FeUSe3 (Cmcm) by r2SCAN => size of the spin moment per iron atom with spin-orbit interaction included 3.36 μB, size of the spin moment per uranium atom with spin-orbit interaction included 1.86 μB
Ba2HgNpS6 (#14) by r2SCAN+rVV10 => size of the spin moment per neptunium atom with spin-orbit interaction included 1.51 μB
HfMnIr2 (#225) by r2SCAN => size of the spin moment per manganese atom with spin-orbit interaction included 4.08 μB, size of the spin moment per iridium atom with spin-orbit interaction included 0.42 μB, net spin magnetisation including spin-orbit coupling 4.98 μB per formula unit
Np(P2S6)2 (#88) by r2SCAN => size of the spin moment per neptunium atom with spin-orbit interaction included 2.82 μB, net spin magnetisation including spin-orbit coupling 2.85 μB per formula unit
BaBiPuO6 (#163) by r2SCAN => size of the spin moment per plutonium atom with spin-orbit interaction included 1.09 μB
NaAg2NpCl8 (#2) by r2SCAN+rVV10 => size of the spin moment per silver atom with spin-orbit interaction included 0.18 μB, size of the spin moment per neptunium atom with spin-orbit interaction included 2.60 μB, net spin magnetisation including spin-orbit coupling 1.89 μB per formula unit
RaGd2CoO5 (#71) by r2SCAN+U => size of the spin moment per gadolinium atom with spin-orbit interaction included 6.83 μB, size of the spin moment per cobalt atom with spin-orbit interaction included 2.46 μB
NaNp2S3 (#71) by r2SCAN => size of the spin moment per neptunium atom with spin-orbit interaction included 3.62 μB, net spin magnetisation including spin-orbit coupling 8.45 μB per formula unit
LiIn2PuI6 (R3) by r2SCAN+U => size of the spin moment per plutonium atom with spin-orbit interaction included 4.76 μB, net spin magnetisation including spin-orbit coupling 4.86 μB per formula unit
LiAgNpBr6 (#163) by r2SCAN+rVV10 => size of the spin moment per neptunium atom with spin-orbit interaction included 2.83 μB, net spin magnetisation including spin-orbit coupling 2.88 μB per formula unit
CsScVI6 (#149) by r2SCAN+U+rVV10 => size of the spin moment per vanadium atom with spin-orbit interaction included 2.69 μB, net spin magnetisation including spin-orbit coupling 3.00 μB per formula unit
FeIrGa (#189) by r2SCAN => size of the spin moment per iron atom with spin-orbit interaction included 3.21 μB, net spin magnetisation including spin-orbit coupling 3.42 μB per formula unit
ZnMnSn2O6 (#146) by r2SCAN+U => size of the spin moment per manganese atom with spin-orbit interaction included 4.20 μB
Sc2Rh4GaSn (#166) by r2SCAN => size of the spin moment per rhodium atom with spin-orbit interaction included 0.13 μB, net spin magnetisation including spin-orbit coupling 0.55 μB per formula unit
V2Pt9In (P4/mmm) by r2SCAN => size of the spin moment per vanadium atom with spin-orbit interaction included 1.43 μB
NiTa2F12 (P-1) by r2SCAN+U+rVV10 => size of the spin moment per nickel atom with spin-orbit interaction included 1.76 μB, net spin magnetisation including spin-orbit coupling 2.00 μB per formula unit